Calculated properties

SrNiAs in P-6m2, No. 187 by r²SCAN => C_abs/V of a small sphere in water (400–700 nm) 31 μm²/μm³, C_abs/V of a small sphere in water (700–1350 nm) 5.6 μm²/μm³
LaMg2GaN in Cmcm, No. 63 by r²SCAN => C_abs/V of a small sphere in water (400–700 nm) 18 μm²/μm³, C_abs/V of a small sphere in water (700–1350 nm) 5.8 μm²/μm³
HgBiAs in Cmcm, No. 63 by r2SCAN+rVV10 => C_abs/V of a small sphere in water (400–700 nm) 8.9 μm²/μm³, C_abs/V of a small sphere in water (700–1350 nm) 2.0 μm²/μm³
Sr3Zn3In2 in Cmcm, No. 63 by r²SCAN => C_abs/V of a small sphere in water (400–700 nm) 22 μm²/μm³, C_abs/V of a small sphere in water (700–1350 nm) 6.1 μm²/μm³